Calculated properties

| formula | symmetry | functional | volume of the conventional unit cell [Å³] | number of formula units Z |
|---|---|---|---|---|
| AlGa4N5 | I4/m, tetragonal | PBEsol | 183.6 | 2 |